r²SCAN with HSE06 band edges run on monoclinic ZnAs2, selenium substitutional on arsenic, site 4e, (x, y, z) = (0.07, 0.74, 0.89), μ limit with the lowest defect E_form finished: defect formation energy at the valence band maximum (q = +1) = 0.88 eV, defect formation energy at the valence band maximum (q = -1) = 2.33 eV
r²SCAN with HSE06 band edges run on MgAl2S4 (Pnma, No. 62), iron substitutional on magnesium, in the growth limit that most favours this defect (remark: further charges may be stable) finished: defect formation energy at the valence band maximum (q = +3) = -0.90 eV, defect formation energy at the valence band maximum (q = +2) = -1.15 eV, defect formation energy at the valence band maximum (q = +1) = -1.08 eV, defect formation energy at the valence band maximum (q = 0) = 0.26 eV, defect formation energy at the valence band maximum (q = -1) = 3.63 eV, defect formation energy at the valence band maximum (q = -2) = 8.05 eV
r²SCAN with HSE06 band edges run on Sr3(BO3)P (P6_3/mmc, No. 194), oxygen-on-phosphorus antisite, in the growth limit that most favours this defect finished: defect formation energy at the valence band maximum (q = +1) = 0.70 eV, defect formation energy at the valence band maximum (q = 0) = 2.40 eV, defect formation energy at the valence band maximum (q = -1) = 4.97 eV
r²SCAN+rVV10 with HSE06 band edges run on Ba2GeP2 (P2_1/c, No. 14), carbon substitutional on phosphorus, site 4e, (x, y, z) = (0.24, 0.6, 0.66), μ limit with the lowest defect E_form finished: defect formation energy at the valence band maximum (q = +1) = 2.73 eV, defect formation energy at the valence band maximum (q = 0) = 2.97 eV, defect formation energy at the valence band maximum (q = -1) = 3.45 eV
r²SCAN with HSE06 band edges run on CaMg2As2 (P-3m1), C on As's site, in the growth that favours it most (remark: further charges may be stable) finished: defect formation energy at the valence band maximum (q = 0) = 2.24 eV, defect formation energy at the valence band maximum (q = -1) = 2.59 eV
r²SCAN with HSE06 band edges run on BaZnP2O7 (P-1, No. 2), native oxygen interstitial, in the growth limit that most favours this defect (remark: further charges may be stable) finished: defect formation energy at the valence band maximum (q = +1) = 2.10 eV, defect formation energy at the valence band maximum (q = 0) = 3.35 eV, defect formation energy at the valence band maximum (q = -1) = 6.34 eV, defect formation energy at the valence band maximum (q = -2) = 9.11 eV
r²SCAN with HSE06 band edges run on Ba2NH (R-3m, No. 166), native nitrogen interstitial, in the growth limit that most favours this defect (remark: further charges may be stable) finished: defect formation energy at the valence band maximum (q = -3) = 6.03 eV
r²SCAN with HSE06 band edges run on NbRuSb half-Heusler, vacancy on the antimony sublattice, in the growth limit that most favours this defect finished: defect formation energy at the valence band maximum (q = +1) = 4.03 eV